Simulation summary

Os₂TaB in No. 62 was studied in PBE, where its magnetic moment equals 0.00 μB/formula unit.

Within PBEsol, Co2FeAl in Cmcm (remark: another spin order may be lower) is found to have a total magnetic moment per formula unit of 4.92 μB.